r2SCAN predicts that SmTiGe (P4/nmm) has an unscreened plasma frequency of 2.64 eV, a root mean square (RMS) electron velocity on the Fermi surface of 3.16 ×10⁵ m/s, a ρλ of 24.7 ×10⁻¹⁶ Ω m², a smallest principal plasma frequency of 1.42 eV, a highest plasma frequency ωp in any direction of 3.07 eV and an electrical resistivity times electron mean free path (ρ·λ) for transport along the best axis of 18.6 ×10⁻¹⁶ Ω m².
r2SCAN predicts that WMoBe4 (P-3m1) has an unscreened plasma frequency of 3.59 eV, a root mean square (RMS) electron velocity on the Fermi surface of 4.01 ×10⁵ m/s, a ρλ of 16.8 ×10⁻¹⁶ Ω m², a smallest principal plasma frequency of 3.20 eV, a highest plasma frequency ωp in any direction of 4.27 eV and an electrical resistivity times electron mean free path (ρ·λ) for transport along the best axis of 12.4 ×10⁻¹⁶ Ω m².
r2SCAN gives Mg3Pd4In4 (Immm, #71) an unscreened plasma frequency of 5.47 eV, a root mean square (RMS) electron velocity on the Fermi surface of 7.79 ×10⁵ m/s, a ρλ of 14.1 ×10⁻¹⁶ Ω m², a smallest principal plasma frequency of 4.57 eV, a highest plasma frequency ωp in any direction of 6.11 eV and an electrical resistivity times electron mean free path (ρ·λ) for transport along the best axis of 12.0 ×10⁻¹⁶ Ω m².
r2SCAN predicts that LaAuSi2 (Cmcm, #63) has an unscreened plasma frequency of 4.16 eV, a root mean square (RMS) electron velocity on the Fermi surface of 6.68 ×10⁵ m/s, a ρλ of 19.7 ×10⁻¹⁶ Ω m², a smallest principal plasma frequency of 3.83 eV, a highest plasma frequency ωp in any direction of 4.47 eV and an electrical resistivity times electron mean free path (ρ·λ) for transport along the best axis of 18.1 ×10⁻¹⁶ Ω m².
r2SCAN predicts that CaYNi (C2/m) has an unscreened plasma frequency of 2.72 eV, a root mean square (RMS) electron velocity on the Fermi surface of 3.15 ×10⁵ m/s, a ρλ of 22.7 ×10⁻¹⁶ Ω m², a smallest principal plasma frequency of 2.55 eV, a highest plasma frequency ωp in any direction of 2.87 eV and an electrical resistivity times electron mean free path (ρ·λ) for transport along the best axis of 21.1 ×10⁻¹⁶ Ω m².
r2SCAN gives Fe2VS4 (P-1, #2) an unscreened plasma frequency of 1.48 eV, a root mean square (RMS) electron velocity on the Fermi surface of 1.78 ×10⁵ m/s, a ρλ of 41.5 ×10⁻¹⁶ Ω m², a smallest principal plasma frequency of 1.16 eV, a highest plasma frequency ωp in any direction of 1.83 eV and an electrical resistivity times electron mean free path (ρ·λ) for transport along the best axis of 28.2 ×10⁻¹⁶ Ω m².
r2SCAN predicts that ScFeCoSi2 (I-4m2, #119) has an unscreened plasma frequency of 4.44 eV, a root mean square (RMS) electron velocity on the Fermi surface of 4.90 ×10⁵ m/s, a ρλ of 12.4 ×10⁻¹⁶ Ω m², a smallest principal plasma frequency of 3.87 eV, a highest plasma frequency ωp in any direction of 5.40 eV and an electrical resistivity times electron mean free path (ρ·λ) for transport along the best axis of 8.59 ×10⁻¹⁶ Ω m².
r2SCAN gives ScZrB24 (R-3m, #166) an unscreened plasma frequency of 5.23 eV, a root mean square (RMS) electron velocity on the Fermi surface of 9.64 ×10⁵ m/s, a ρλ of 17.6 ×10⁻¹⁶ Ω m², a smallest principal plasma frequency of 4.75 eV, a highest plasma frequency ωp in any direction of 5.46 eV and an electrical resistivity times electron mean free path (ρ·λ) for transport along the best axis of 16.3 ×10⁻¹⁶ Ω m².
r2SCAN predicts that Rh2IrPd (R-3m) has an unscreened plasma frequency of 7.56 eV, a root mean square (RMS) electron velocity on the Fermi surface of 5.10 ×10⁵ m/s, a ρλ of 4.89 ×10⁻¹⁶ Ω m², a smallest principal plasma frequency of 6.64 eV, a highest plasma frequency ωp in any direction of 7.99 eV and an electrical resistivity times electron mean free path (ρ·λ) for transport along the best axis of 4.47 ×10⁻¹⁶ Ω m².
r2SCAN predicts that YNi6Si4 (P-6m2, #187) has an unscreened plasma frequency of 3.48 eV, a root mean square (RMS) electron velocity on the Fermi surface of 3.39 ×10⁵ m/s, a ρλ of 15.6 ×10⁻¹⁶ Ω m², a smallest principal plasma frequency of 3.10 eV, a highest plasma frequency ωp in any direction of 4.12 eV and an electrical resistivity times electron mean free path (ρ·λ) for transport along the best axis of 10.5 ×10⁻¹⁶ Ω m².
r2SCAN gives CaIr2ZnSi (P4/nmm) an unscreened plasma frequency of 3.43 eV, a root mean square (RMS) electron velocity on the Fermi surface of 5.85 ×10⁵ m/s, a ρλ of 25.1 ×10⁻¹⁶ Ω m², a smallest principal plasma frequency of 3.35 eV, a highest plasma frequency ωp in any direction of 3.46 eV and an electrical resistivity times electron mean free path (ρ·λ) for transport along the best axis of 24.2 ×10⁻¹⁶ Ω m².
r2SCAN gives Ba4Ir (Fdd2) an unscreened plasma frequency of 1.78 eV, a root mean square (RMS) electron velocity on the Fermi surface of 3.36 ×10⁵ m/s, a ρλ of 54.3 ×10⁻¹⁶ Ω m², a smallest principal plasma frequency of 1.66 eV, a highest plasma frequency ωp in any direction of 1.89 eV and an electrical resistivity times electron mean free path (ρ·λ) for transport along the best axis of 47.0 ×10⁻¹⁶ Ω m².
r2SCAN predicts that YTi2Ga4 (I4/mmm, #139) has an unscreened plasma frequency of 2.70 eV, a root mean square (RMS) electron velocity on the Fermi surface of 3.11 ×10⁵ m/s, a ρλ of 22.6 ×10⁻¹⁶ Ω m², a smallest principal plasma frequency of 2.55 eV, a highest plasma frequency ωp in any direction of 2.96 eV and an electrical resistivity times electron mean free path (ρ·λ) for transport along the best axis of 20.0 ×10⁻¹⁶ Ω m².
r2SCAN predicts that Y2Rh12Si7 (P-3) has an unscreened plasma frequency of 2.46 eV, a root mean square (RMS) electron velocity on the Fermi surface of 3.44 ×10⁵ m/s, a ρλ of 29.8 ×10⁻¹⁶ Ω m², a smallest principal plasma frequency of 2.18 eV, a highest plasma frequency ωp in any direction of 2.95 eV and an electrical resistivity times electron mean free path (ρ·λ) for transport along the best axis of 21.8 ×10⁻¹⁶ Ω m².
r²SCAN+rVV10 predicts that La4SiBi2 (I-42d, #122) has an unscreened plasma frequency of 1.38 eV, a root mean square (RMS) electron velocity on the Fermi surface of 1.88 ×10⁵ m/s, a ρλ of 53.9 ×10⁻¹⁶ Ω m², a smallest principal plasma frequency of 1.35 eV, a highest plasma frequency ωp in any direction of 1.40 eV and an electrical resistivity times electron mean free path (ρ·λ) for transport along the best axis of 50.8 ×10⁻¹⁶ Ω m².
r2SCAN predicts that Ca3Al2Ge2 (Immm, #71) has an unscreened plasma frequency of 2.61 eV, a root mean square (RMS) electron velocity on the Fermi surface of 5.18 ×10⁵ m/s, a ρλ of 38.2 ×10⁻¹⁶ Ω m², a smallest principal plasma frequency of 0.93 eV, a highest plasma frequency ωp in any direction of 3.16 eV and an electrical resistivity times electron mean free path (ρ·λ) for transport along the best axis of 23.1 ×10⁻¹⁶ Ω m².